Simulation summary

Crystal, Symmetry, System, Theory, Valence-band deformation potential [eV]
HgZnTe2, I-42d, "temperature: 600, bands: hse06, carriers: holes, doping: 19", "strained cells' levels (r2SCAN, without spin-orbit coupling)", 2.6